Computed values

compound; space group; method; result
Na2MoBr6; R-3; PBEsol+DMFT; electronic heat capacity coefficient 115.47 mJ/(mol K²)
TiFeCoGe; F-43m; PBEsol+DMFT; electronic heat capacity coefficient 27.636 mJ/(mol K²)
KPd2Sb2; C2/m; r²SCAN+rVV10; "formation energy relative to the convex hull 1 meV per atom; cohesion energy 3.59 eV atom⁻¹; density of states at the Fermi energy 0.35 per eV per atom; unenhanced Sommerfeld coefficient γ 4.10 mJ/(mol K²); crystal density 6.75 g/cm3; formation energy with SOC -0.503 eV atom⁻¹"
Y3IrO6; R-3; r2SCAN; "entropy of lattice vibrations at 50 K 13 J/(mol K); entropy of lattice vibrations at 100 K 49 J/(mol K); entropy of lattice vibrations at 200 K 132 J/(mol K); entropy of lattice vibrations at 298 K 204 J/(mol K); entropy of lattice vibrations at 600 K 357 J/(mol K); entropy of lattice vibrations at 1000 K 479 J/(mol K)"
La2Pd4AgZn3; P-4m2; r2SCAN; "formation energy relative to the convex hull 49 meV per atom; cohesion energy 3.77 eV atom⁻¹; density of states at the Fermi energy 0.45 per eV per atom; unenhanced Sommerfeld coefficient γ 10.7 mJ/(mol K²); crystal density 8.54 g/cm3"
FeAl2TeO8; Cmmm; r²SCAN+U; "Cv (T = 50 K) 8 J/(mol K); Cv (T = 100 K) 47 J/(mol K); Cv (T = 200 K) 138 J/(mol K); Cv (T = 298 K) 198 J/(mol K); Cv (T = 600 K) 266 J/(mol K); Cv (T = 1000 K) 287 J/(mol K)"
Ca2PdPt4Sb3; P-4m2; r2SCAN; "formation energy relative to the convex hull 93 meV per atom; cohesion energy 4.60 eV atom⁻¹; density of states at the Fermi energy 0.47 per eV per atom; unenhanced Sommerfeld coefficient γ 11.1 mJ/(mol K²); crystal density 10.33 g/cm3; formation energy with SOC -0.709 eV atom⁻¹"
Co5Ir; Pmmn; r2SCAN; "cohesion energy 5.11 eV atom⁻¹; density of states at the Fermi energy 0.68 per eV per atom; unenhanced Sommerfeld coefficient γ 9.66 mJ/(mol K²); crystal density 11.59 g/cm3; formation energy with SOC 0.015 eV atom⁻¹"
Ba2Ag3In6; P-62m; r2SCAN; "formation energy relative to the convex hull 60 meV per atom; cohesion energy 2.83 eV atom⁻¹; density of states at the Fermi energy 0.40 per eV per atom; unenhanced Sommerfeld coefficient γ 10.4 mJ/(mol K²); crystal density 6.98 g/cm3"
ordered Mg2Sn0.5Ge0.5; P4/mmm; PET-OMAD-S (machine-learned potential); "average linear thermal expansion coefficient at room temperature 18.10 ×10⁻⁶ K⁻¹; mode-averaged Grüneisen parameter at room temperature 1.473; C_P(T = 300 K) 72.00 J/(mol K); entropy (298.15 K) 99.24 J/(mol K)"
Zr2Ga3; Fdd2; r2SCAN; "Cv (T = 50 K) 32.5 J/(mol K); Cv (T = 100 K) 80.5 J/(mol K); Cv (T = 200 K) 110.5 J/(mol K); Cv (T = 298 K) 118.0 J/(mol K); Cv (T = 600 K) 123.0 J/(mol K); Cv (T = 1000 K) 124.0 J/(mol K)"
BaLa2Ni; R3m; r2SCAN; "formation energy relative to the convex hull 79 meV per atom; cohesion energy 3.72 eV atom⁻¹; density of states at the Fermi energy 0.91 per eV per atom; unenhanced Sommerfeld coefficient γ 8.60 mJ/(mol K²); crystal density 5.08 g/cm3"
Sr4CoFeN4; P21/m; PET-OMat, harmonic, on a structure that the potential relaxed and DFT didn't; "edge ratio ν_high/ν_low of the lowest-lying vibrational band gap predicted by an ML potential (1 for a gapless spectrum) 1.03; vibrational zero-point energy calculated with a machine learning force field 45.6 meV per atom; S_vib (298 K, MLIP) 294 J/(mol K)"
MnFeNiAl; F-43m; r2SCAN; "formation energy relative to the convex hull 86 meV per atom; cohesion energy 4.30 eV atom⁻¹; density of states at the Fermi energy 0.47 per eV per atom; unenhanced Sommerfeld coefficient γ 4.40 mJ/(mol K²); crystal density 6.92 g/cm3"
Sr3Ni3Ga8; Immm; r2SCAN; "formation energy relative to the convex hull 120 meV per atom; cohesion energy 3.42 eV atom⁻¹; density of states at the Fermi energy 0.28 per eV per atom; unenhanced Sommerfeld coefficient γ 9.2 mJ/(mol K²); crystal density 6.12 g/cm3"
Hf3GeC; Cmcm; a learned potential, harmonic, on a structure that the potential relaxed and DFT didn't; "edge ratio ν_high/ν_low of the lowest-lying vibrational band gap predicted by an ML potential (1 for a gapless spectrum) 2.25; vibrational zero-point energy calculated with a machine learning force field 42.7 meV per atom; S_vib (298 K, MLIP) 149.5 J/(mol K)"
Mg2InGa; P4/mmm; r2SCAN; "formation energy relative to the convex hull 24 meV per atom; cohesion energy 2.30 eV atom⁻¹; density of states at the Fermi energy 0.36 per eV per atom; unenhanced Sommerfeld coefficient γ 3.40 mJ/(mol K²); crystal density 4.70 g/cm3"
NbIrZn; Cmcm; r2SCAN; "formation energy relative to the convex hull 0.0 meV per atom; cohesion energy 5.49 eV atom⁻¹; density of states at the Fermi energy 0.46 per eV per atom; unenhanced Sommerfeld coefficient γ 3.27 mJ/(mol K²); crystal density 12.33 g/cm3; formation energy with SOC -0.484 eV atom⁻¹"
Ag5In2Sn; I4/mmm; r2SCAN; "formation energy relative to the convex hull 96 meV per atom; cohesion energy 2.75 eV atom⁻¹; density of states at the Fermi energy 0.29 per eV per atom; unenhanced Sommerfeld coefficient γ 5.52 mJ/(mol K²); crystal density 9.31 g/cm3; formation energy with SOC 0.049 eV atom⁻¹"
Cu3SiO4; I-42m; r2SCAN; "formation energy relative to the convex hull 144 meV per atom; cohesion energy 4.84 eV atom⁻¹; density of states at the Fermi energy 0.61 per eV per atom; unenhanced Sommerfeld coefficient γ 11.60 mJ/(mol K²); crystal density 5.34 g/cm3"
Ca3Ag9Al2; Immm; r2SCAN; "formation energy relative to the convex hull 59 meV per atom; cohesion energy 3.00 eV atom⁻¹; density of states at the Fermi energy 0.37 per eV per atom; unenhanced Sommerfeld coefficient γ 12.0 mJ/(mol K²); crystal density 6.47 g/cm3"
Zr7Co2Au2; Imm2; r2SCAN; "formation energy relative to the convex hull 83 meV per atom; cohesion energy 5.40 eV atom⁻¹; density of states at the Fermi energy 0.78 per eV per atom; unenhanced Sommerfeld coefficient γ 20.4 mJ/(mol K²); crystal density 8.64 g/cm3; formation energy with SOC -0.310 eV atom⁻¹"
Na2TiCl4; Pbam; r²SCAN+U; "Cv (T = 50 K) 53.2 J/(mol K); Cv (T = 100 K) 115.5 J/(mol K); Cv (T = 200 K) 155.4 J/(mol K); Cv (T = 298 K) 165.2 J/(mol K); Cv (T = 600 K) 172.2 J/(mol K); Cv (T = 1000 K) 173.6 J/(mol K)"
Ca3Ga2N4; C2/c; r2SCAN; "Cv (T = 50 K) 22.5 J/(mol K); Cv (T = 100 K) 75.6 J/(mol K); Cv (T = 200 K) 146.7 J/(mol K); Cv (T = 298 K) 180.0 J/(mol K); Cv (T = 600 K) 211.5 J/(mol K); Cv (T = 1000 K) 219.6 J/(mol K)"